First-principles data

- Cd2GeBr6 (P-31m, trigonal): r2SCAN+rVV10 volume of the unit cell 260.4 Å³, number of formula units Z 1, volume per atom 28.93 Å³
- GeO2 (Ama2, orthorhombic): r2SCAN meta-GGA unit cell volume 391.0 Å³, number of formula units Z 8
- BaScMg2In2 (P-3m1, trigonal): optB86b-vdW volume of the conventional unit cell (Z = 1) 169.7 Å³
- ZrAgGe2 (P4/nmm, tetragonal): r2SCAN meta-GGA unit cell volume (8 atoms) 144.4 Å³
- Li2Pb2Se3 (C2/m, monoclinic): DFT (PBEsol) volume of the conventional unit cell (14 atoms) 344.3 Å³
- Ir3Rh3Al2 (Pmmm, orthorhombic): HSE06 hybrid DFT cell volume V (8 atoms) 109.6 Å³
- Rb2CaMgSb2 (Ima2, orthorhombic): PET-MAD-S 1.6 (machine-learned potential) conventional cell volume 1790 Å³, number of formula units Z 8
- CuHg2AsS4 (Cm, monoclinic): r2SCAN+rVV10 cell volume 358.9 Å³, number of formula units Z 2, volume per atom 22.43 Å³